DFT results

We ran DFT-PBE on ZrSi2O6 (space group C222) and found that its volume of the conventional unit cell (Z = 2) is 314.6 Å³ and its volume per atom is 17.48 Å³.

We ran r²SCAN+rVV10 on FeZnSe2 (space group P-4m2) (remark: not the ground state) and found that its cell volume (4 atoms) is 88.68 Å³.